Task: estimate the r2SCAN+U result for CmTiO₃ (Pnma).
Answer: energy of formation -3.46 eV/atom

Q: What does r²SCAN give for TiHf₆Zr₂ (Amm2)?
A: The energy of formation is 0.05 eV/atom.

Task: estimate the r²SCAN result for YZr4N4 (I4/m).
Answer: energy of formation -1.74 eV/atom

Q: What does vdW-DF give for Rb₂AgRhCl₆ (Fm3̄m) (remark: doubtful: it includes the strain energy of another functional's geometry)?
A: The energy of formation is -1.46 eV/atom.

Task: estimate the PBEsol result for Ti2WHf3 (P4/mmm).
Answer: energy of formation 0.13 eV/atom

Task: estimate the r²SCAN result for Rb₃PbF₇ (Cm).
Answer: energy of formation -2.66 eV/atom

Task: estimate the r²SCAN result for UPdGe (P6̄2m).
Answer: energy of formation -0.52 eV/atom

Task: estimate the rev-vdW-DF2 result for LiGaS₂ (I4̄2d).
Answer: energy of formation -1.15 eV/atom

Task: estimate the HSE06+D3(BJ) result for Ca₂CrO₃Br (P4/nmm) (remark: not the ground state).
Answer: energy of formation -2.74 eV/atom

Task: estimate the r2SCAN+rVV10 result for Nb₃SeI₃Br₄ (P3m1).
Answer: energy of formation -0.97 eV/atom

Task: estimate the r2SCAN+U result for Ba₄NdMn₃O₁₂ (R3̄m).
Answer: energy of formation -2.65 eV/atom

Task: estimate the r2SCAN+U result for LiFeO2 (Pna21).
Answer: energy of formation -1.94 eV/atom
When LiFeO2 (cubic, Fm-3m) is measured, the formation enthalpy is -769 kJ/mol (298 K).

Task: estimate the r2SCAN+U result for CuFeO3 (Pmma).
Answer: energy of formation -0.83 eV/atom

Q: What does r2SCAN+D3(BJ) give for HfZr₂S₆ (C2/m)?
A: The energy of formation is -1.88 eV/atom.

Q: What does HSEsol give for Cu5FeO8 (F-43m)?
A: The energy of formation is -0.69 eV/atom.

Task: estimate the PBEsol+D3(BJ) result for Cu₄ZnCdGe₂S₄Te₄ (P1).
Answer: energy of formation -0.26 eV/atom

Q: What does r²SCAN give for HfZrAuN (Cmcm)?
A: The energy of formation is -1.29 eV/atom.

Q: What does MS2 give for KRbS (P6₃/mmc) (remark: doubtful: it includes the strain energy of another functional's geometry)?
A: The energy of formation is -1.04 eV/atom.

Q: What does HSE06 give for Mo₂SiGe (Amm2) (remark: doubtful: it includes the strain energy of another functional's geometry)?
A: The energy of formation is -0.14 eV/atom.

Q: What does r2SCAN+rVV10 give for Ba₂SnBiP (P2₁/m)?
A: The energy of formation is -0.95 eV/atom.

Q: What does r²SCAN give for TaCo2Zn (Fm-3m)?
A: The energy of formation is -0.22 eV/atom.

Q: What does HSE06 give for Ag7Pt (C2/m)?
A: The energy of formation is -0.02 eV/atom.

Task: estimate the r²SCAN result for LaAgPF (P4/nmm).
Answer: energy of formation -2.12 eV/atom

Q: What does r2SCAN+D3(BJ)-ATM give for BeCdZn₂O₄ (R3m) (remark: doubtful: it includes the strain energy of another functional's geometry)?
A: The energy of formation is -1.68 eV/atom.

Q: What does r²SCAN give for Mg4NiCu (P6222)?
A: The energy of formation is -0.11 eV/atom.

Task: estimate the r2SCAN+U result for Tb₂Co(SO₄)₂(TeO₃)₂ (P1̄).
Answer: energy of formation -2.15 eV/atom

Task: estimate the PBEsol result for Cs₂Na₂NiPdSe₄ (Pmm2).
Answer: energy of formation -0.73 eV/atom

Q: What does r²SCAN give for hexagonal U₃O₈ (relaxed from P6̄2m)?
A: The energy of formation is -3.43 eV/atom.
As measured, U3O8 (orthorhombic, Amm2) has a formation enthalpy of -3574.8 kJ/mol (298 K).

Q: What does r2SCAN+rVV10 give for Sc₂SnSe₄ (C2/m)?
A: The energy of formation is -1.48 eV/atom.

Task: estimate the WC result for ScTi5 (P-62m) (remark: doubtful: it includes the strain energy of another functional's geometry).
Answer: energy of formation 0.03 eV/atom

Task: estimate the r²SCAN result for AgCu₄NiAl₂ (Pm).
Answer: energy of formation -0.16 eV/atom

Task: estimate the PBEsol result for Mo₃C (Immm).
Answer: energy of formation -0.03 eV/atom